DFT results

compound, space group, method, result
Ca5Sn, Cmmm, r²SCAN, Ca 3d PDOS at EF (states/eV/Ca atom) 0.48; Sn 5s PDOS at EF (states/eV/Sn atom) 0.010; Sn 5p PDOS at EF (states/eV/Sn atom) 0.19
ScMg2Pd, F-43m, r²SCAN, Sc 3d PDOS at EF (states/eV/Sc atom) 1.77; Pd 4d PDOS at EF (states/eV/Pd atom) 0.16
Pd8Ge2As, C2/m, r²SCAN, Pd 4d PDOS at EF (states/eV/Pd atom) 0.23; Ge 4s PDOS at EF (states/eV/Ge atom) 0.067; Ge 4p PDOS at EF (states/eV/Ge atom) 0.35; As 4s PDOS at EF (states/eV/As atom) 0.071; As 4p PDOS at EF (states/eV/As atom) 0.34
NbGe, P212121, r²SCAN, Nb 4d PDOS at EF (states/eV/Nb atom) 0.50; Ge 4s PDOS at EF (states/eV/Ge atom) 0.010; Ge 4p PDOS at EF (states/eV/Ge atom) 0.12
Sc6Mg5Sb, Cmmm, r²SCAN, Sc 3d PDOS at EF (states/eV/Sc atom) 1.20; Sb 5s PDOS at EF (states/eV/Sb atom) 0.006; Sb 5p PDOS at EF (states/eV/Sb atom) 0.12
HfNi15Sb4, P4/mmm, r²SCAN, Hf 5d PDOS at EF (states/eV/Hf atom) 0.24; Ni 3d PDOS at EF (states/eV/Ni atom) 0.78; Sb 5s PDOS at EF (states/eV/Sb atom) 0.019; Sb 5p PDOS at EF (states/eV/Sb atom) 0.58
Ti2TaMn2, Cmcm, r²SCAN, Ti 3d PDOS at EF (states/eV/Ti atom) 0.45; Ta 5d PDOS at EF (states/eV/Ta atom) 0.30; Mn 3d PDOS at EF (states/eV/Mn atom) 0.50
SrLaY2Se4, P2/m, r2SCAN+rVV10, Sr 4d PDOS at EF (states/eV/Sr atom) 0.31; La 5d PDOS at EF (states/eV/La atom) 0.85; La 4f PDOS at EF (states/eV/La atom) 0.23; Y 4d PDOS at EF (states/eV/Y atom) 0.84; Se 4p PDOS at EF (states/eV/Se atom) 0.064
Mg3RhIn3, P63/mmc, r²SCAN, Rh 4d PDOS at EF (states/eV/Rh atom) 0.48; In 5s PDOS at EF (states/eV/In atom) 0.094; In 5p PDOS at EF (states/eV/In atom) 0.43
La3RhPt2In3, P-62m, r²SCAN, La 5d PDOS at EF (states/eV/La atom) 0.84; La 4f PDOS at EF (states/eV/La atom) 0.12; Rh 4d PDOS at EF (states/eV/Rh atom) 0.51; Pt 5d PDOS at EF (states/eV/Pt atom) 0.16; In 5s PDOS at EF (states/eV/In atom) 0.039; In 5p PDOS at EF (states/eV/In atom) 0.68
Ce3Ni13B2, P6/mmm, r²SCAN, Ce 5d PDOS at EF (states/eV/Ce atom) 0.51; Ce 4f PDOS at EF (states/eV/Ce atom) 1.53; Ni 3d PDOS at EF (states/eV/Ni atom) 0.57; B 2p PDOS at EF (states/eV/B atom) 0.26
Sr3Ce2PaN6, C2/m, r²SCAN, Sr 4d PDOS at EF (states/eV/Sr atom) 0.13; Ce 5d PDOS at EF (states/eV/Ce atom) 0.084; Ce 4f PDOS at EF (states/eV/Ce atom) 3.37; Pa 6d PDOS at EF (states/eV/Pa atom) 0.049; Pa 5f PDOS at EF (states/eV/Pa atom) 0.087; N 2p PDOS at EF (states/eV/N atom) 0.013
ScPdGa2, Cmcm, r²SCAN, Sc 3d PDOS at EF (states/eV/Sc atom) 0.78; Pd 4d PDOS at EF (states/eV/Pd atom) 0.16; Ga 4s PDOS at EF (states/eV/Ga atom) 0.025; Ga 4p PDOS at EF (states/eV/Ga atom) 0.26
Ti2Ni3Al, P4/mmm, r²SCAN, Ti 3d PDOS at EF (states/eV/Ti atom) 1.36; Ni 3d PDOS at EF (states/eV/Ni atom) 0.59; Al 3p PDOS at EF (states/eV/Al atom) 0.32
ScCo6As4, P-6m2, r²SCAN, Sc 3d PDOS at EF (states/eV/Sc atom) 0.30; Co 3d PDOS at EF (states/eV/Co atom) 0.52; As 4s PDOS at EF (states/eV/As atom) 0.013; As 4p PDOS at EF (states/eV/As atom) 0.18
Zr4GaC2, Cmcm, r²SCAN, Zr 4d PDOS at EF (states/eV/Zr atom) 0.65; Ga 4s PDOS at EF (states/eV/Ga atom) 0.011; Ga 4p PDOS at EF (states/eV/Ga atom) 0.20; C 2p PDOS at EF (states/eV/C atom) 0.12
BaMg2Zn3, Cmcm, r²SCAN, Ba 5d PDOS at EF (states/eV/Ba atom) 0.92; Zn 3d PDOS at EF (states/eV/Zn atom) 0.005
Ca3Zn4Sn2, C2/m, r²SCAN, Ca 3d PDOS at EF (states/eV/Ca atom) 0.38; Zn 3d PDOS at EF (states/eV/Zn atom) 0.004; Sn 5s PDOS at EF (states/eV/Sn atom) 0.009; Sn 5p PDOS at EF (states/eV/Sn atom) 0.18
HfMnAs2, P-3m1, r²SCAN, Hf 5d PDOS at EF (states/eV/Hf atom) 0.38; Mn 3d PDOS at EF (states/eV/Mn atom) 0.28; As 4s PDOS at EF (states/eV/As atom) 0.011; As 4p PDOS at EF (states/eV/As atom) 0.16
Mg6Cu16Si7-type Hf6Ni16Ge7, -, r²SCAN, Hf 5d PDOS at EF (states/eV/Hf atom) 0.57; Ni 3d PDOS at EF (states/eV/Ni atom) 0.51; Ge 4s PDOS at EF (states/eV/Ge atom) 0.027; Ge 4p PDOS at EF (states/eV/Ge atom) 0.28
Mn2CrSe4, P-1, r²SCAN, Mn 3d PDOS at EF (states/eV/Mn atom) 0.15; Cr 3d PDOS at EF (states/eV/Cr atom) 0.14; Se 4p PDOS at EF (states/eV/Se atom) 0.15
Zr5Ni4Al, P4/m, r²SCAN, Zr 4d PDOS at EF (states/eV/Zr atom) 0.73; Ni 3d PDOS at EF (states/eV/Ni atom) 0.27; Al 3p PDOS at EF (states/eV/Al atom) 0.27
rock-salt tin monoselenide, Fm-3m, r2SCAN+rVV10, Sn 5s PDOS at EF (states/eV/Sn atom) 0.004; Sn 5p PDOS at EF (states/eV/Sn atom) 0.012; Se 4p PDOS at EF (states/eV/Se atom) 0.006
Ba2MgPt2Sn3, Cm, r²SCAN, Ba 5d PDOS at EF (states/eV/Ba atom) 0.49; Pt 5d PDOS at EF (states/eV/Pt atom) 0.17; Sn 5s PDOS at EF (states/eV/Sn atom) 0.037; Sn 5p PDOS at EF (states/eV/Sn atom) 0.38
Hf2Te3Se, P-3m1, r2SCAN+rVV10, Hf 5d PDOS at EF (states/eV/Hf atom) 0.10; Te 5s PDOS at EF (states/eV/Te atom) 0.001; Te 5p PDOS at EF (states/eV/Te atom) 0.064; Se 4p PDOS at EF (states/eV/Se atom) 0.024
CaMo2Ge2C, P4/mmm, r²SCAN, Ca 3d PDOS at EF (states/eV/Ca atom) 0.13; Mo 4d PDOS at EF (states/eV/Mo atom) 0.91; Ge 4s PDOS at EF (states/eV/Ge atom) 0.026; Ge 4p PDOS at EF (states/eV/Ge atom) 0.21; C 2p PDOS at EF (states/eV/C atom) 0.15
Hf5Ge3P, P63/mcm, r²SCAN, Hf 5d PDOS at EF (states/eV/Hf atom) 0.50; Ge 4s PDOS at EF (states/eV/Ge atom) 0.005; Ge 4p PDOS at EF (states/eV/Ge atom) 0.082; P 3p PDOS at EF (states/eV/P atom) 0.17
NiMnTeS, R3m, r2SCAN+rVV10, Ni 3d PDOS at EF (states/eV/Ni atom) 0.47; Mn 3d PDOS at EF (states/eV/Mn atom) 0.28; Te 5s PDOS at EF (states/eV/Te atom) 0.013; Te 5p PDOS at EF (states/eV/Te atom) 0.41; S 3p PDOS at EF (states/eV/S atom) 0.38
ZrVW, Imma, r²SCAN, Zr 4d PDOS at EF (states/eV/Zr atom) 0.98; V 3d PDOS at EF (states/eV/V atom) 1.45; W 5d PDOS at EF (states/eV/W atom) 0.43
NiPd8Al2, Immm, r²SCAN, Ni 3d PDOS at EF (states/eV/Ni atom) 1.24; Pd 4d PDOS at EF (states/eV/Pd atom) 0.38; Al 3p PDOS at EF (states/eV/Al atom) 0.30
CaNi2P2, I4/mmm, r²SCAN, Ca 3d PDOS at EF (states/eV/Ca atom) 0.23; Ni 3d PDOS at EF (states/eV/Ni atom) 0.55; P 3p PDOS at EF (states/eV/P atom) 0.26
Sc5ZrPt4, P4/mmm, r²SCAN, Sc 3d PDOS at EF (states/eV/Sc atom) 0.55; Zr 4d PDOS at EF (states/eV/Zr atom) 1.19; Pt 5d PDOS at EF (states/eV/Pt atom) 0.21